Calculated properties

r2SCAN with HSE06 band edges predicts that N_i in Na2Li(NH2)3 [P42/m, #84] has a transition level above valence band (+1/0) of 1.37 eV, a transition level below conduction band (+1/0) of 2.62 eV, a transition level above valence band (0/-1) of 3.46 eV and a transition level below conduction band (0/-1) of 0.53 eV.
r2SCAN meta-GGA predicts that MgZnO2 [R-3m] (remark: without LO-TO splitting) has a highest zone-center phonon frequency of 557 cm-1.